With r2SCAN+U, we obtain for Ce2NCl3 (space group Ibam) a DOS effective mass md* of the conduction band of 43 m_0, an effective density of states in the conduction band at 300 K of 7.1e+21 per cm³, a separation between the lowest conduction band and the next one of the same spin of 0.00 eV, a valence band DOS mass of 49 m_0, a hole effective density of states (Nv) at 300 K of 8.7e+21 per cm³ and a separation of the two highest valence bands in the VBM spin channel of 0.00 eV.
With r²SCAN, we obtain for CdCu2SiSe4 (space group I-42m, No. 121) a DOS effective mass md* of the conduction band of 0.11 m_0, an effective density of states in the conduction band at 300 K of 9.7e+17 per cm³, an energy offset of the second conduction band from the first of 1.15 eV, a hole mass of 0.80 m_0, a valence band DOS mass of 1.9 m_0 and a hole effective density of states (Nv) at 300 K of 6.8e+19 per cm³.
Calculations on Nb2BaNa2O7 (space group Imm2, No. 44) with r²SCAN yield a DOS effective mass md* of the conduction band of 2.6 m_0, an effective density of states in the conduction band at 300 K of 1e+20 per cm³, an energy offset of the second conduction band from the first of 0.03 eV, a hole mass of 3.1 m_0, a valence band DOS mass of 7.8 m_0 and a hole effective density of states (Nv) at 300 K of 5.5e+20 per cm³.
Calculations on technetium(IV) chloride (TcCl4) (space group Pbca, No. 61) with r2SCAN+rVV10 yield a DOS effective mass md* of the conduction band of 11 m_0, an effective density of states in the conduction band at 300 K of 9.6e+20 per cm³, a separation between the lowest conduction band and the next one of the same spin of 0.00 eV, a hole mass of 41 m_0, a valence band DOS mass of 12 m_0 and a hole effective density of states (Nv) at 300 K of 1e+21 per cm³.
Calculations on PaBr11 (space group P-1, No. 2) with r2SCAN+rVV10 yield a DOS effective mass md* of the conduction band of 11 m_0, an effective density of states in the conduction band at 300 K of 9.6e+20 per cm³, an energy offset of the second conduction band from the first of 0.08 eV, a hole mass of 5.3 m_0, a valence band DOS mass of 7.6 m_0 and a hole effective density of states (Nv) at 300 K of 5.2e+20 per cm³.
With r²SCAN, we obtain for V2PaRbO8 (space group P-3m1, No. 164) a DOS effective mass md* of the conduction band of 4.2 m_0, an effective density of states in the conduction band at 300 K of 2.2e+20 per cm³, an energy offset of the second conduction band from the first of 0.00 eV, a hole mass of 2.6 m_0, a valence band DOS mass of 8.3 m_0 and a hole effective density of states (Nv) at 300 K of 6e+20 per cm³.
Calculations on AlLaLi2O4 (space group I-42m, No. 121) with r²SCAN yield a DOS effective mass md* of the conduction band of 1.2 m_0, an effective density of states in the conduction band at 300 K of 3.2e+19 per cm³, an energy offset of the second conduction band from the first of 0.13 eV, a hole mass of 2.4 m_0, a valence band DOS mass of 3.4 m_0 and a hole effective density of states (Nv) at 300 K of 1.6e+20 per cm³.
Calculations on Ag2BaGeSe2S2 (space group C2, No. 5) with r2SCAN+rVV10 yield a DOS effective mass md* of the conduction band of 0.50 m_0, an effective density of states in the conduction band at 300 K of 8.8e+18 per cm³, an energy offset of the second conduction band from the first of 1.53 eV, a hole mass of 0.43 m_0, a valence band DOS mass of 0.44 m_0 and a hole effective density of states (Nv) at 300 K of 7.3e+18 per cm³.
Calculations on CrTl2S3 (space group C2/c, No. 15) with r2SCAN+rVV10 yield a DOS effective mass md* of the conduction band of 3.6 m_0, an effective density of states in the conduction band at 300 K of 1.7e+20 per cm³, a separation between the lowest conduction band and the next one of the same spin of 0.00 eV, a hole mass of 0.75 m_0, a valence band DOS mass of 0.89 m_0 and a hole effective density of states (Nv) at 300 K of 2.1e+19 per cm³.
Calculations on LaPb2KBr8 (space group P2/m, No. 10) with r2SCAN+rVV10 yield a DOS effective mass md* of the conduction band of 1.4 m_0, an effective density of states in the conduction band at 300 K of 4e+19 per cm³, an energy offset of the second conduction band from the first of 0.24 eV, a hole mass of 1.9 m_0, a valence band DOS mass of 2.9 m_0 and a hole effective density of states (Nv) at 300 K of 1.2e+20 per cm³.
Calculations on MoTl2KF6 (space group Fm-3m, No. 225) with r2SCAN+U yield a DOS effective mass md* of the conduction band of 0.77 m_0, an effective density of states in the conduction band at 300 K of 1.7e+19 per cm³, a separation between the lowest conduction band and the next one of the same spin of 0.90 eV, an E_CBM(opposite spin) − E_CBM of 0.08 eV, a hole mass of 15 m_0 and a valence band DOS mass of 24 m_0.
Calculations on Cs2CdI3Cl (space group Immm) with r2SCAN+rVV10 yield a DOS effective mass md* of the conduction band of 0.49 m_0, an effective density of states in the conduction band at 300 K of 8.5e+18 per cm³, an energy offset of the second conduction band from the first of 2.50 eV, a hole mass of 2.5 m_0, a valence band DOS mass of 6.2 m_0 and a hole effective density of states (Nv) at 300 K of 3.8e+20 per cm³.
Calculations on Mn3Fe2SbP6O24 (space group P1, No. 1) with r2SCAN+U yield a DOS effective mass md* of the conduction band of 2.2 m_0, an effective density of states in the conduction band at 300 K of 7.9e+19 per cm³, a separation between the lowest conduction band and the next one of the same spin of 0.38 eV, a valence band DOS mass of 19 m_0, a hole effective density of states (Nv) at 300 K of 2.1e+21 per cm³ and a separation of the two highest valence bands in the VBM spin channel of 0.35 eV.
Calculations on C6H12F6O8S4Sr (space group C2/c, No. 15) with r2SCAN+rVV10 yield a DOS effective mass md* of the conduction band of 9.3 m_0, an effective density of states in the conduction band at 300 K of 7.2e+20 per cm³, an energy offset of the second conduction band from the first of 0.00 eV, a hole mass of 38 m_0, a valence band DOS mass of 14 m_0 and a hole effective density of states (Nv) at 300 K of 1.4e+21 per cm³.
Calculations on ZnCd2AsI3 (space group Pm, No. 6) with r2SCAN+rVV10 yield a DOS effective mass md* of the conduction band of 0.17 m_0, an effective density of states in the conduction band at 300 K of 1.8e+18 per cm³, an energy offset of the second conduction band from the first of 0.77 eV, a hole mass of 0.41 m_0, a valence band DOS mass of 0.85 m_0 and a hole effective density of states (Nv) at 300 K of 2e+19 per cm³.
With r2SCAN+rVV10, we obtain for SrLiBr3 (space group C2/c, No. 15) a DOS effective mass md* of the conduction band of 0.37 m_0, an effective density of states in the conduction band at 300 K of 5.7e+18 per cm³, an energy offset of the second conduction band from the first of 0.49 eV, a hole mass of 2.4 m_0, a valence band DOS mass of 2.8 m_0 and a hole effective density of states (Nv) at 300 K of 1.2e+20 per cm³.